| formula | space group | method | result |
|---|---|---|---|
| hexagonal close-packed ruthenium | - | EAM (force field) | unit cell volume (2 atoms) 27.16 Å³ |
| BiGaSe₂Te | P3m1 | LDA | unit cell volume 377.2 Å³; number of atoms in the cell 15; volume per atom 25.15 Å³ |
| α-lithium aluminum oxide | - | HSE06 | unit cell volume (hexagonal axes, 12 atoms) 95.64 Å³ |
| In2Al3Sb5 | R3m | PBEsol | unit cell volume (hexagonal axes) 937.4 Å³; number of formula units Z 3 |
| Pb2Mg2STe2Se | Amm2 | PBEsol | unit cell volume 456.3 Å³; number of formula units Z 2; volume per atom 28.52 Å³ |
| magnesium germanium phosphide | I-42d | r²SCAN | unit cell volume (Z = 4) 353.0 Å³ |
| Sr₃PbTe₄ | P4/mmm | r2SCAN+rVV10 | unit cell volume (8 atoms) 291.0 Å³; volume per atom 36.38 Å³ |
| TlB₂F₇ | Pa-3 | r²SCAN | unit cell volume 590.0 Å³; number of formula units Z 4 |
| CaCu2Si | P63/mmc | r²SCAN | unit cell volume 141.9 Å³; number of atoms in the cell 8 |
| tetragonal zirconium oxysulfide | P4/nmm | r²SCAN | unit cell volume 82.68 Å³; number of formula units Z 2 |
| CaLa₂PtO | P4/mmm | r²SCAN | unit cell volume 114.7 Å³; number of formula units Z 1 |
| Rb₂ThPbSeS₃ | Pm | SevenNet-0 (machine-learned potential) | unit cell volume (Z = 1) 254.8 Å³ |
| RhAsP | P2₁/c | r²SCAN | unit cell volume 195.4 Å³; number of formula units Z 4; volume per atom 16.28 Å³ |
| Hf₄C₃N | Pm-3m | HSE06 | unit cell volume 98.08 Å³; number of atoms in the cell 8 |
| Nd₃SbO₇ | Cmcm | r²SCAN | unit cell volume (44 atoms) 643.7 Å³; volume per atom 14.63 Å³ |
| Ru3RhN | Pm-3m | PBE | unit cell volume 64.03 Å³; number of atoms in the cell 5; volume per atom 12.81 Å³ |
| Bi4V2O11 | P1 | r²SCAN | unit cell volume 714.5 Å³; number of formula units Z 3 |
| Bi₆SeTe₈ | P3m1 | r2SCAN+rVV10 | unit cell volume (15 atoms) 515.3 Å³ |
| hafnium germanate | Pc | SevenNet-l3i5 (machine-learned potential) | unit cell volume (Z = 2) 128.7 Å³ |
| TaW₂Mo₄ | I4mm | EAM (force field) | unit cell volume (14 atoms) 224.4 Å³ |
| TmMn4Ge | Cmcm | r²SCAN | unit cell volume 404.6 Å³; number of formula units Z 4 |
| bismuth thiophosphate | Ibca | r2SCAN+rVV10 | unit cell volume (Z = 16) 2290 Å³ |
| LaNiIrAl5 | Imm2 | r²SCAN | unit cell volume 285.0 Å³; number of atoms in the cell 16 |
| LiCaBi | P6₃/mmc | r²SCAN | unit cell volume (Z = 2) 156.8 Å³; volume per atom 26.13 Å³ |
| PbLa2ZrO6 | R32 | PBEsol | unit cell volume (hexagonal axes) 510.2 Å³; number of formula units Z 3 |
| La3AlTe6 | Cmc21 | r²SCAN | unit cell volume 1461 Å³; number of atoms in the cell 40; volume per atom 36.53 Å³ |
| Br₃F | Cmc2₁ | r2SCAN+D3(BJ) | unit cell volume 438.4 Å³; number of atoms in the cell 16 |
| Y₆AsSb₅ | C2/m | MACE-MPA-0 (machine-learned potential) | unit cell volume (Z = 2) 700.0 Å³ |
| HfIrCu | Cmcm | HSE06 | unit cell volume (12 atoms) 194.2 Å³ |
| HfZrGe2O8 | P2 | r²SCAN | unit cell volume 128.8 Å³; number of formula units Z 1 |
| AsSeI | P2₁/c | rVV10 | unit cell volume (Z = 4) 375.1 Å³ |
| LiIO3 | P63 | r2SCAN+U | unit cell volume (Z = 2) 133.6 Å³; volume per atom 13.36 Å³ |